DFT results

Within DFT (r2SCAN), RhBO3 [R-3c] is found to have a magnetic moment of 0.00 μ_B/atom. Within r²SCAN+U, Cs2CeBr5 [#62] is found to have a magnetic moment of 0.12 μ_B/atom. Within DFT (LDA), HgVF6 [#148] is found to have a magnetic moment of 0.12 μ_B/atom. La5Ge2C2 [#55] was studied in DFT (r2SCAN), where its magnetic moment equals 0.00 μ_B/atom. orthorhombic lithium indium diselenide was studied in r²SCANh, where its magnetic moment equals 0.00 μ_B/atom. Within DFT (r2SCAN), Sc6CoCu5 [#71] is found to have a magnetic moment of 0.00 μ_B/atom. Cs3CuHg2Cl9 [#164] was studied in r²SCAN+rVV10, where its magnetic moment equals 0.00 μ_B/atom. YCuW2O8 [#13] was studied in hybrid DFT (HSE06), where its magnetic moment equals 0.00 μ_B/atom. Within r²SCAN+rVV10, K3SiF7 [#127] is found to have a magnetic moment of 0.00 μ_B/atom. Ti5Pd4In [#47] was studied in DFT (r2SCAN), where its magnetic moment equals 0.00 μ_B/atom. Within r²SCAN+U, Zn3Mn6O16 [#4] is found to have a magnetic moment of 0.64 μ_B/atom. barium pyroborate [#14] was studied in DFT (r2SCAN), where its magnetic moment equals 0.00 μ_B/atom. V12O29 [#2] was studied in r²SCAN+U, where its magnetic moment equals 0.05 μ_B/atom. Within DFT (r2SCAN), Ca3NiCu [#11] is found to have a magnetic moment of 0.00 μ_B/atom. Ba3CrO6 [#36] was studied in DFT (r2SCAN), where its magnetic moment equals 0.00 μ_B/atom. Within DFT (r2SCAN), TiTaN3 [#38] is found to have a magnetic moment of 0.00 μ_B/atom. Sr16AgCo7Te8O48 [#2] was studied in r²SCAN+U (remark: the magnetic order is undecided), where its magnetic moment equals 0.03 μ_B/atom. Sr5MnFe4O10 [Cmmm] was studied in r²SCAN+U, where its magnetic moment equals 0.20 μ_B/atom. SrCuN [P42/mmc] was studied in DFT (r2SCAN), where its magnetic moment equals 0.00 μ_B/atom. Mn2Fe3Al4 [P-3m1] (at 4 GPa) was studied in PBEsol+SOC, where its magnetic moment equals 0.68 μ_B/atom. Mn3FeS6 [#148] was studied in DFT (r2SCAN), where its magnetic moment equals 0.70 μ_B/atom. Within DFT (r2SCAN), CaTiN2 [#166] is found to have a magnetic moment of 0.00 μ_B/atom. Within r²SCAN+rVV10, Hg3Bi2P4 [#2] is found to have a magnetic moment of 0.00 μ_B/atom. FePt2Cu2 [#12] was studied in DFT (r2SCAN), where its magnetic moment equals 0.76 μ_B/atom.